Computed values

With GGA-PBE, we obtain for CaCuBi [P6₃mc] a formation energy per atom of -0.49 eV atom⁻¹.